Task: estimate the r2SCAN+rVV10 result for AlIn3Sb4 (P-43m).
Answer: lowest zone-center optical phonon frequency 39 1/cm and highest Γ-point phonon frequency including LO–TO splitting 301 1/cm